DFT results

We ran DFT-HSE06 on ScGa7N8(0 0 1) in Cm, #8 (top layer Ga2N2, then ScGaN2, from the bulk band edges) and found that its surface ionization energy is 6.8 eV. We ran r2SCAN+U on YCdCr2O8 in I-4m2 and found that its mean Bader basin volume (Y) is 12.0 Å³, its mean Bader basin volume (Cd) is 13.5 Å³, its mean Bader basin volume (Cr) is 7.2 Å³ and its mean Bader basin volume (O) is 14.7 Å³. When K2TcN3 in Cmcm, #63 is calculated with DFT-r2SCAN, the energy above hull is 12 meV/atom, the cohesive energy is 4.04 eV/atom and the density is 3.02 g/cm³. When germanium replacing arsenic (GeAs) in Ba(AsF6)2 in P1, #1 (site 1a at 0.9 0.67 0.74) is calculated with r2SCAN+rVV10 with HSE06 band edges (remark: further charges may be stable), the emission width at 300 K (electron capture at charge 0) is 1.02 eV. We ran r2SCAN+U on Nd4Ni3O8 in I4/mmm, #139 and found that its elastic constant (C11) is 295 GPa, its elastic constant (C12) is 152 GPa, its elastic constant (C13) is 60.9 GPa, its elastic constant (C33) is 252 GPa, its elastic constant (C44) is 24.3 GPa and its elastic constant (C66) is 119 GPa. We ran DFT-r2SCAN on BaAlH4I in C2/m, #12 and found that its nearest neighbours (Al–H) is 1.60 Å, its nearest neighbours (Ba–H) is 2.53 Å and its nearest neighbours (H–I) is 3.45 Å. We ran DFT-r2SCAN on FeZn7 in Fm-3m, #225 and found that its formation energy is 0.0 eV per atom. When Y2MgZr3N6 in C2/m, #12 is calculated with DFT-r2SCAN, the volume is 13 Å³ per atom.